Computed values

Q: What does r2SCAN meta-GGA give for LiAgF₅ (I4̄)?
A: The elastic modulus c16 is 2.3 GPa.

Q: What does HSE06 hybrid DFT give for Ti4C2PSe (P-6m2) (remark: without LO-TO splitting)?
A: The highest-frequency Γ mode without LO–TO splitting is 594 cm⁻¹.